{"compound": "W3MoS8", "space_group": "Imm2", "system": "at 8 GPa", "method": "optB86b-vdW", "remark": "doubtful", "CBM effective mass [m_e]": 0.45}
{"compound": "Cu1 La1 Rh4", "space_group": "P-6m2", "method": "r²SCAN", "Cu 3d PDOS per atom integrated over occupied states": 9.7, "mean energy of the filled copper 3d states measured from the Fermi level [eV]": -2.81}
{"compound": "C18H14O2S2", "space_group": "P-1", "system": "under 1 GPa pressure", "method": "rVV10", "remark": "without LO-TO splitting", "highest phonon wavenumber at q = 0 (without LO–TO splitting) [cm⁻¹]": 3135}
{"compound": "F4 Rh1", "space_group": "Fdd2", "system": "temperature: 300 K", "method": "r²SCAN", "heat-carrier mean free path (median) [nm]": 36, "median heat-carrier speed [km/s]": 2.3, "κ-weighted median phonon relaxation time [ps]": 13}
{"compound": "SrPd2F6", "space_group": "C2/m", "method": "r2SCAN+rVV10", "CBM effective mass [m_e]": 0.81}
{"compound": "In2PbBr6", "space_group": "R3", "method": "r2SCAN+D3(BJ)", "orientationally averaged effective hole mass (harmonic average) [m_e]": 1.339}
{"compound": "TiNb3O6", "space_group": "R-3", "method": "r2SCAN+U with spin–orbit coupling", "remark": "The undoped crystal's own electrons and holes change the coefficient by 10 μV/K or more up to 10¹⁸ per cm³ at 600 K and up to 10²⁰ at 900 K, and the second set's often at heavier doping and lower temperature too. Those values hang on the gap, and on giving electrons and holes the same relaxation time. HSE06 gives these bands a gap of 1.36 eV", "Seebeck coefficient along a at zero doping and T = 600 K [μV K⁻¹]": 242, "Seebeck coefficient along a at zero doping and T = 900 K [μV K⁻¹]": 177, "thermopower S (undoped, c direction, 600 K) [μV K⁻¹]": -378, "thermopower S (undoped, c direction, 900 K) [μV K⁻¹]": -265}
{"compound": "F6 O1 Sr4", "space_group": "P4_2/nmc", "method": "r²SCAN", "energy above the hull (EAH) [meV per atom]": 36, "cohesive energy per atom [eV atom⁻¹]": 5.37, "density [g/cm3]": 4.13}
{"compound": "IrIn6O12", "space_group": "R-3", "system": "+0.5% uniaxial strain along [0001]", "method": "PBEsol", "E_strain [meV per atom]": 0.140, "σ (uniaxial, tension positive) [GPa]": 0.874}
{"compound": "Ba5 O15 Ta4", "space_group": "P-3m1", "system": "vanadium on the Ta site, 2c site (0, 0, 0.31)", "method": "HSE06", "triple donor level (+3/+2) above E_v [eV]": 0.65, "triple donor level (+3/+2) below E_c [eV]": 3.88, "transition level (+2/0) above E_v [eV]": 0.98, "transition level (+2/0) below E_c [eV]": 3.55, "acceptor level (0/-1) above E_v [eV]": 3.34, "acceptor level (0/-1) below E_c [eV]": 1.19}
{"compound": "Hg4 K3 Rb1 Sb4 Se2 Te10", "space_group": "Pm", "method": "r²SCAN", "r2SCAN Boltzmann-transport lattice thermal conductivity κ_l along the best-conducting direction at 300 K [W/(m·K)]": 0.30}
{"compound": "Mg1 Pd2 V1", "space_group": "P4/mmm", "method": "r²SCAN", "unscreened intraband plasma energy [eV]": 3.13, "energy of the lowest-lying plasmon [eV]": 9.26, "LSPR quality factor −ε′/ε″ (λ = 633 nm)": 0.47, "solar absorptance of an opaque sample [%]": 36, "visible light transmittance of a 10 nm film [%]": 23, "mean interband ε″ (800–2500 nm)": 53}